Calculated properties

Task: estimate the r2SCAN, with a whole hole result for BiCu₂O₂(PO₄) [Pnma] (element: O, hole: whole).
Answer: energy of the first inflection in the oxygen K-edge XANES in the full core-hole (FCH) approximation 529.3 eV, energy of the first absorption maximum at the oxygen K edge in the full-core-hole (FCH) approximation 529.7 eV, σ_abs at the first O K-edge XAS peak (FCH) 0.197 Mb and position of the most intense feature in the oxygen K-edge spectrum calculated with a full 1s hole 537.4 eV